Calculated properties

- NiFe$_{2}$ZnN in No. 123: PBEsol+DMFT electronic specific-heat coefficient γ 86.90 mJ/(mol K²)